Hf$_{2}$N$_{3}$Sc$_{4}$Sn$_{3}$ [C2/c] / r2SCAN / energy of formation -1.32 eV/atom
PdHg [P213] / r2SCAN / interband ε2 (0.5 eV) 128 / interband ε2 (0.75 eV) 63 / interband ε2 (1 eV) 30 / interband ε2 (1.25 eV) 15 / interband ε2 (1.5 eV) 14 / interband ε2 (2 eV) 10
Si2H6Cl5SeTa [Cmc21] / rVV10 (remark: without LO-TO splitting) / top optical phonon 2242 cm-1
Hf2CdN [Cmcm] / r2SCAN / volume 16.4 Å³/atom
La2Rh2Pd [Immm], (100) surface, 6.9 Å film / vdW-DF2 / theoretical band gap 0.00 eV
KRbS [Pnma] / r²SCAN+D3(BJ)-ATM / energy of formation -1.32 eV/atom
silver niobium oxide (AgNbO$_{3}$) [R3c] / r2SCAN / elastic constant (C11) 217 GPa / elastic constant (C12) 126 GPa / elastic constant (C13) 103 GPa / elastic constant (C33) 213 GPa / elastic constant (C44) 26.3 GPa / elastic constant (C14) 16.1 GPa
Hf$_{2}$RuZn [P4/mmm], neutral Zn-on-Ru antisite, 32-atom host supercell, chemical potentials taken from the elemental phases / SevenNet-l3i5 (machine-learned potential) / defect formation energy 1.64 eV
MgO$_{4}$Ti$_{2}$ [Fd$\bar{3}$m], +1.2% [111] uniaxial strain / PBEsol / volume 10.7 Å³/atom
CaMg$_{2}$O$_{8}$P$_{2}$ [P$\bar{3}$] / r2SCAN / mean phonon frequency (Ca) 204 cm-1 / mean phonon frequency (Mg) 353 cm-1 / mean phonon frequency (P) 650 cm-1 / mean phonon frequency (O) 507 cm-1
Na(BF4)2 [C2/m] / HSE06 / theoretical least direct gap 2.83 eV
Cs$_{2}$PS$_{5}$ [P$\bar{1}$] / r²SCAN+rVV10 / electron mass (at 3° from a) 1.7 m_e / electron mass (at 3° from the normal to the ac plane) 13 m_e
BiO$_{4}$Pd$_{2}$ [P$\bar{1}$] / r2SCAN / electrons per atom (filled shells, O 2p) 4.9 / band centre from the Fermi level (filled shells, O 2p) -4.82 eV
Mg$_{2}$O$_{3}$Sr [Immm], keeping the BaMg$_{2}$O$_{3}$ lattice / r2SCAN / theoretical smallest direct gap 3.676 eV
AgGaMg$_{2}$S$_{4}$(112) surface [I$\bar{4}$2m] / r2SCAN / surface energy 0.75 J/m2
BPd [P4/nmm] / r2SCAN / Drude plasma energy (mean over directions) 6.258 eV / Drude plasma energy (in the basal plane) 6.723 eV / Drude plasma energy (along c) 5.205 eV / resistivity times mean free path, ρλ (mean over directions) 10.67 10⁻¹⁶ Ω m² / resistivity times mean free path, ρλ (in the basal plane) 9.894 10⁻¹⁶ Ω m² / resistivity times mean free path, ρλ (along c) 12.64 10⁻¹⁶ Ω m²
C$_{12}$H$_{8}$MnN$_{4}$S$_{2}$(001) surface [C2/c], S termination above C and H, from the bulk band edges / r²SCAN+rVV10 / surface electron affinity 4.20 eV
CuO$_{8}$V$_{3}$ [P$\bar{1}$], 300 K / r2SCAN / median free path (heat carriers) 33 nm / median speed (heat carriers) 3.2 km/s / median lifetime (heat carriers) 9.3 ps
Al(111)/YAlO$_{3}$(001) (orthorhombic perovskite structure) / r²SCAN+rVV10 (remark: this method failed a lab check: a work of adhesion's change between two substrates) / work of separation 1.29 J/m² / work of adhesion (at most twice the metal's surface energy) 1.29 J/m² / contact angle 75 degrees
O$_{8}$RuS$_{2}$Tl [C2/m] / r²SCAN shifted to the HSE06 gap / refractive index at long wavelengths 1.83 / electronic permittivity 3.36 / refractive index at 589 nm 1.88 / birefringence at long wavelengths 0.116 / birefringence at 589 nm 0.164 / onset of direct absorption at 1 per μm 2.78 eV
silver tetraiodomercurate(II) (Ag$_{2}$HgI$_{4}$) [P$\bar{4}$2m], Ag self-interstitial, Δμ from equilibrium with the host's decomposition products / r²SCAN+rVV10 with HSE06 band edges / formation energy with Fermi level at valence band top (charge +1) -0.64 eV
FeMgPtRh(110) surface [F$\bar{4}$3m], 8.6 Å thick film / PET-OMat-S (machine-learned potential) / surface energy 1.50 J/m2
BaCuS$_{3}$Sc [Cmcm], Cu-on-Sc antisite / HSE06 (remark: further charges may be stable) / transition level above valence band (0/-1) 0.02 eV / transition level below conduction band (0/-1) 1.75 eV / transition level above valence band (-1/-2) 0.59 eV / transition level below conduction band (-1/-2) 1.18 eV
B$_{6}$Lu$_{2}$Os [Pbam] / r2SCAN / plasma frequency 1.81 eV / rms Fermi velocity 4.20 ×10⁵ m/s / resistivity times mean free path 67.5 ×10⁻¹⁶ Ω m² / lowest plasma frequency 1.26 eV / highest plasma frequency 2.07 eV / resistivity times mean free path along best axis 53.7 ×10⁻¹⁶ Ω m²